Q: What does r²SCAN+D3(BJ) give for the neutral point defect In_Se (next to 1 Ge and 3 In) in SnGeIn4Se8 (#160) (supercell of 28 atoms)?
A: The density of states within about 0.4 eV of the Fermi level is 0.238 states/eV per atom.

Q: What does r2SCAN give for Mg4SnGe (R-3m)?
A: The electrons per atom (filled shells, Sn 5s) is 1.7, the band centre from the valence band top (filled shells, Sn 5s) is -7.83 eV, the electrons per atom (filled shells, Sn 5p) is 4.7, the band centre from the valence band top (filled shells, Sn 5p) is -2.37 eV, the electrons per atom (filled shells, Ge 4s) is 1.7 and the band centre from the valence band top (filled shells, Ge 4s) is -8.87 eV.

Task: estimate the HSE06 result for MnAs2O6 (#162).
Answer: sizes of the largest moments within atomic spheres (Mn) 4.35 μB

Q: What does r2SCAN give for BaPdN (#131)?
A: The calculated band gap is 0.0 eV.

Q: What does r2SCAN give for Zn2PaNpO8 (C2/m)?
A: The hole mass (along a) is 0.76 m_e, the hole mass (normal to the ab plane) is 6.8 m_e and the hole mass (along b) is 22 m_e.

Q: What does r2SCAN give for rhenium dioxide (ReO2) (#60)?
A: The field gradient Vzz (Re) is -1.92 ×10²¹ V/m², the field gradient's asymmetry (Re) is 0.97, the quadrupole coupling size (Re) is 90.1 MHz, the highest NQR line (Re) is 23.9 MHz, the field gradient Vzz (O) is -7.86 ×10²¹ V/m² and the field gradient's asymmetry (O) is 0.59.

Task: estimate the vdW-DF-cx result for La5AuS8 (#82) (remark: doubtful: it includes the strain energy of another functional's geometry).
Answer: formation energy -2.1 eV per atom

Q: What does r²SCAN+rVV10 give for non-crystalline In2O3-SnO2-WO3 (34.8 mol% SnO2 and 20.3 mol% WO3, balance In2O3) (remark: a learned potential made the glass; this method failed its lab check; its conductivities tend to be low)?
A: The Allen-Feldman thermal conductivity at 300 K is 0.731 W/(m K) and the thermal diffusivity at 300 K is 0.301 mm²/s.